DFT results

Within r²SCAN, Co4Ni2Rh3 (space group C2/m) is found to have a resistivity times mean free path along worst axis of 9.61 ×10⁻¹⁶ Ω m² and a spin polarisation of current of 39 %.